Simulation summary

DFT-r2SCAN predicts that Ba$_{2}$H$_{3}$In$_{3}$Si$_{3}$Sr (R3, rhombohedral) has an E$_{onset}$ (α = 10 μm⁻¹) of 1.405 eV, a reflectivity R(λ = 589 nm) of 43.79 %, an index of refraction at 589 nm of 4.543, an imaginary refractive index (589 nm) of 1.267, an index of refraction at 193 nm of 0.918 and an imaginary refractive index (193 nm) of 1.784.